{"formula": "AgCs4Cu3", "sg": "Pmm2, no. 25", "xc": "AM05", "unit cell volume (8 atoms) [Å³]": 302.6}
{"formula": "LaO6V3", "sg": "C2221, no. 20", "xc": "r²SCAN+U", "conventional cell volume [Å³]": 922.4, "number of formula units Z": 8}
{"formula": "MoRu3Si2", "sg": "P4/mmm, no. 123", "xc": "SevenNet-l3i5 (machine-learned potential)", "cell volume [Å³]": 80.92, "number of atoms in the cell": 6}
{"formula": "Fe3Ge5HfMn3Si", "sg": "P2, no. 3", "xc": "PET-OMat-S (machine-learned potential)", "cell volume [Å³]": 178.6, "number of atoms in the cell": 13}